DFT results

BaPt4Ga in Cmmm by r2SCAN → magnetic moment per formula unit 0.00 μB
YCo₂Pb in Pmma by r2SCAN → magnetic moment per formula unit 0.00 μB
GaGeTe₂ in R3m by r2SCAN+rVV10 → magnetic moment per formula unit 0.00 μB
SrTiO₂ in P4/mmm by r2SCAN+U (remark: the magnetic order is undecided) → magnetic moment per formula unit 0.11 μB